CrV2B6 (space group No. 191); TM; conventional cell volume 69.01 Å³; number of atoms in the cell 9; volume per atom 7.667 Å³
Al2GaInN4 (space group No. 6); rSCAN; conventional cell volume 94.44 Å³; number of formula units Z 1
Sn2Zn4SiGeN8 (space group No. 1); PET-MAD-S 1.6+D3(BJ) (machine-learned potential); conventional cell volume 191.3 Å³; number of formula units Z 1; volume per atom 11.96 Å³
LaLuO3 (lanthanum lutetium oxide) (space group No. 62); DFT-PBE; conventional cell volume (Z = 4) 294.0 Å³; volume per atom 14.70 Å³
LaSbTe3 (space group No. 6); r2SCAN+rVV10; conventional cell volume (20 atoms) 645.2 Å³
vacancy-ordered double perovskite cesium hexaiodostannate(IV); r2SCAN+SOC; conventional cell volume (Z = 4) 1663 Å³
AgKS (space group No. 62); DFT (r2SCAN); conventional cell volume 380.3 Å³; number of formula units Z 4
SnNbHf (space group No. 139); DFT (r2SCAN); conventional cell volume 250.6 Å³; number of formula units Z 4